With r²SCAN, we obtain for NaPdFeF6 (P42nm) a magnetic moment per atom of 0.33 μ_B/atom.

Calculations on Zr2TaCN2 (R3m) with r²SCAN yield a magnetic moment per atom of 0.00 μ_B/atom.

With r2SCAN+rVV10, we obtain for Tc3O8Cl2 (C2/m) a magnetic moment per atom of 0.00 μ_B/atom.

With r2SCAN+rVV10, we obtain for Tl2SiO3 (C2/m) a magnetic moment per atom of 0.00 μ_B/atom.

With r²SCAN, we obtain for Hf2MoBe3 (P63/mmc) a magnetic moment per atom of 0.00 μ_B/atom.

Calculations on Nb2SnSb3 (Cm) with r2SCAN+rVV10 yield a magnetic moment per atom of 0.00 μ_B/atom.

With r²SCAN, we obtain for CaPbF6 (R-3) a magnetic moment per atom of 0.00 μ_B/atom.

With r2SCAN+D4, we obtain for TiI2F2 (Immm) a magnetic moment per atom of 0.00 μ_B/atom.

Calculations on Sc2WB6 (R-3m) with GGA-PBE yield a magnetic moment per atom of 0.00 μ_B/atom.

With r2SCAN+U, we obtain for MnPdF6 (P21/c) a magnetic moment per atom of 0.62 μ_B/atom.

With r²SCAN, we obtain for Na2AuSb (Cmcm) a magnetic moment per atom of 0.00 μ_B/atom.

Calculations on Mg2PtH2 (I4/mmm) with r²SCAN yield a magnetic moment per atom of 0.00 μ_B/atom.

Calculations on CsNaCO3 (C2221) with r²SCAN yield a magnetic moment per atom of 0.00 μ_B/atom.

Calculations on ScAl(BO3)2 (R-3) with r²SCAN yield a magnetic moment per atom of 0.00 μ_B/atom.

With r2SCAN+rVV10, we obtain for Ba2CdCl2F4 (I4/mmm) a magnetic moment per atom of 0.00 μ_B/atom.

Calculations on PrPdSn (P-62m) with GGA-PBE (remark: 4f moments left out) yield a magnetic moment per atom of 0.00 μ_B/atom.